Task: estimate the r²SCAN with HSE06 band edges result for interstitial Ru in B-Ta2O5 in C2/c (in the growth that favours it most) (remark: further charges may be stable).
Answer: energy of defect formation with the Fermi level at the gap centre 0.46 eV

Task: estimate the r²SCAN+rVV10 with HSE06 band edges result for a H_i center in Ag2BeSe4Sn in I-42m, tetragonal (Δμ at the growth limit of lowest defect ΔHf) (remark: further charges may be stable).
Answer: energy of defect formation with the Fermi level at the gap centre 1.28 eV

Q: What does r²SCAN+rVV10 with HSE06 band edges give for a Se_S center in GaS (gallium(II) sulfide) in P-6m2, hexagonal (most favourable growth environment for this defect, position 2i, (x, y, z) = (2/3, 1/3, 0.15))?
A: The energy of defect formation with the Fermi level at the gap centre is 0.04 eV.

Q: What does r²SCAN with HSE06 band edges give for Sn on Bi's site in Bi3(TeO6)(BO3) in P63 (in the growth that favours it most)?
A: The energy of defect formation with the Fermi level at the gap centre is 1.55 eV.

Task: estimate the r²SCAN with HSE06 band edges result for a Rh_i center in HgRh2Se4 in Fd-3m, cubic (Δμ at the growth limit of lowest defect ΔHf).
Answer: energy of defect formation with the Fermi level at the gap centre 1.95 eV

Task: estimate the r²SCAN with HSE06 band edges result for a Dy_Bi center in Ba2BiO6Sb in R-3, rhombohedral (Δμ at the growth limit of lowest defect ΔHf).
Answer: energy of defect formation with the Fermi level at the gap centre 0.21 eV

Task: estimate the r²SCAN+rVV10 with HSE06 band edges result for F on S's site in MoS2 in P63/mmc (in the growth that favours it most) (remark: The perfect crystal gains by a distortion that a defect or a carrier set off in another calculation, so it is probably unstable at 0 K, and these numbers are for the undistorted form).
Answer: energy of defect formation with the Fermi level at the gap centre 1.36 eV

Q: What does r²SCAN with HSE06 band edges give for an Al_Be center in As2BeGe in I-42d, tetragonal (Δμ at the growth limit of lowest defect ΔHf)?
A: The energy of defect formation with the Fermi level at the gap centre is 0.59 eV.

Q: What does r²SCAN with HSE06 band edges give for a V_Al center in Al2CS in I-42d, tetragonal (Δμ at the growth limit of lowest defect ΔHf) (remark: further charges may be stable)?
A: The energy of defect formation with the Fermi level at the gap centre is 4.96 eV.

Task: estimate the r²SCAN+rVV10 with HSE06 band edges result for a Ga_In center in Ga2InSb3 in Cc, monoclinic (Δμ at the growth limit of lowest defect ΔHf).
Answer: energy of defect formation with the Fermi level at the gap centre 0.02 eV

Task: estimate the r²SCAN with HSE06 band edges result for a Mg_Sc center in ordered Sc0.125Al0.875N in Cm, monoclinic (Δμ at the growth limit of lowest defect ΔHf) (remark: further charges may be stable).
Answer: energy of defect formation with the Fermi level at the gap centre -0.67 eV

Q: What does r²SCAN with HSE06 band edges give for Zn vacancy in KZn4P3 in R-3m (site 6c at 0 0 0.2, in the growth that favours it most)?
A: The energy of defect formation with the Fermi level at the gap centre is 0.19 eV.